DFT results

Within MACE-MPA-0 (machine-learned potential), ScInGa$_2$O$_6$ in R3 is found to have a conventional cell volume (hexagonal axes) of 336.2 Å³, a number of atoms in the cell of 30 and a volume per atom of 11.21 Å³. TiSn2O6 in P-31m was studied in WC, where its conventional cell volume equals 103.3 Å³, its number of formula units Z equals 1 and its volume per atom equals 11.47 Å³. rock-salt SnAs was studied in MACE-MPA-0 (machine-learned potential), where its conventional cell volume (Z = 4) equals 191.2 Å³. Within optPBE-vdW, Y$_4$Pb$_3$Si$_5$ in C2 is found to have a conventional cell volume of 597.6 Å³, a number of formula units Z of 2 and a volume per atom of 24.90 Å³. TcMn$_2$C in Pnma was studied in DFT (r2SCAN), where its conventional cell volume equals 178.6 Å³ and its number of atoms in the cell equals 16. MgInPTe in I2$_1$2$_1$2$_1$ was studied in HSEsol, where its conventional cell volume (16 atoms) equals 460.3 Å³. Within SevenNet-0 (machine-learned potential), W$_2$Co$_2$CS in Pmn2$_1$ is found to have a conventional cell volume of 140.0 Å³ and a number of atoms in the cell of 12. Within hybrid DFT (HSE06), CaCrO$_3$ in Pnma is found to have a conventional cell volume (20 atoms) of 207.8 Å³. BaMn$_2$As$_2$ in I4/mmm was studied in DFT-PBE (remark: not the ground state), where its conventional cell volume (10 atoms) equals 204.9 Å³. In$_2$Al$_2$PSb$_2$As in Pmm2 was studied in DFT (r2SCAN), where its conventional cell volume (8 atoms) equals 223.8 Å³. Within DFT (r2SCAN), Ta$_3$AsP$_6$O$_{24}$ in R3 is found to have a conventional cell volume (hexagonal axes) of 1449 Å³ and a number of atoms in the cell of 102. Within r2SCAN+rVV10, BiHg$_3$Se$_3$SBr in P6$_3$mc is found to have a conventional cell volume (18 atoms) of 494.6 Å³. CoTiAl$_2$ in P4/mmm was studied in PET-OMat-S (machine-learned potential), where its conventional cell volume (Z = 1) equals 55.51 Å³. Within r2SCAN+rVV10, Sr2ZnSb2 in P-6m2 is found to have a conventional cell volume of 160.3 Å³, a number of formula units Z of 1 and a volume per atom of 32.06 Å³. MnPdSeO6 in P-31c was studied in r2SCAN+U, where its conventional cell volume equals 195.8 Å³ and its number of atoms in the cell equals 18. Tl$_5$Zn$_2$F$_{13}$ in I4/mmm was studied in DFT (r2SCAN), where its conventional cell volume equals 578.4 Å³ and its number of atoms in the cell equals 40.